Compound & Space group & Case & Functional & Remark & Result \\
\hline
ZrCoGe & P6̄2m & - & r2SCAN & - & net magnetization 0.00 μB/atom \\
Ta4NiGa & P4/mcc & - & r2SCAN & - & net magnetization 0.00 μB/atom \\
TlY3O6 & R-3 & - & r2SCAN & - & electron density-of-states effective mass 0.59 m_0; Nc at 300 K 1.1e+19 cm⁻³; energy difference between the first and second conduction bands 1.22 eV; hole mass 3.2 m_0; mh* (DOS) 8.5 m_0; effective density of states for holes at T = 300 K 6.2e+20 cm⁻³ \\
NpAl₂ & Fd3̄m & - & PBEsol & - & volume per atom 18.6 Å3/atom \\
Cd₅(BO₃)₃Cl & Cm & - & r2SCAN & - & n(Cl 3p) per atom summed over filled states 5.6; centre of gravity of the occupied Cl 3p states with respect to the top of the valence band -3.08 eV \\
Sr₃Ga₂O₆ & I4/mmm & - & r2SCAN & - & effective mass of electrons 0.41 m_0 \\
Sc₃Pd₂GaSn₃ & P6̄ & - & r2SCAN+SOC & - & volume per atom 20.1 Å3/atom \\
Cr₅NiTe₈ & P2/m & -1.5% (001) biaxial strain & PBEsol & - & maximum distance from Ni to its first-shell neighbors 2.976 Å; strain perpendicular to the (001) plane 1.564 % \\
BaPdSn₂ & R3̄m & - & r2SCAN & - & average QTAIM atomic volume of Ba 29.9 Å³; average QTAIM atomic volume of Pd 25.1 Å³; average QTAIM atomic volume of Sn 30.0 Å³ \\
ordered Hf₁.₅Ti₀.₅Pb & Fmm2 & - & HSE06 & - & volume per atom 22.3 Å3/atom \\
LaTa₆Sn₆ & P6/mmm & neutral V_Sn (site 3 of 3), 26-atom supercell, elemental reference states & PET-OMat-S (machine-learned potential) & - & defect formation enthalpy ΔHf 3.05 eV \\
monolayer GaS on Al(111) & - & - & r2SCAN+rVV10 with HSE06 band edges & this method failed a lab check: a barrier's change between two contacts, against spectra & Schottky barrier Φn 0.626 eV; Schottky barrier Φp 2.65 eV \\
RbTlF₄ & Pbcm & - & r2SCAN & - & rate of change of the band gap with pressure 26.6 meV/GPa; calculated derivative of the band gap with respect to ln V -0.92 eV; calculated volume deformation potential of the minimum direct band gap -0.96 eV; B 34.5 GPa \\
GeSn₂ & P3m1 & ε_[0001] = +1.5%, uniaxial & PBEsol & - & minimum optical phonon frequency ω_min at the Γ point (imaginary modes negative) 24.77 1/cm \\
ScSbTe3 & Pnma & Te vacancy, site 4c at 0.29 0.25 0.21 & r2SCAN+rVV10 with HSE06 band edges & further charges may be stable & luminescence band width at 300 K for capture of an electron by the defect with charge 0 0.26 eV \\
Mn₆FeCo & P4/mmm & - & r2SCAN & - & Mn-3d N(EF) per eV per Mn atom 0.30; Fe-3d N(EF) per eV per Fe atom 0.27; Co-3d N(EF) per eV per Co atom 0.12 \\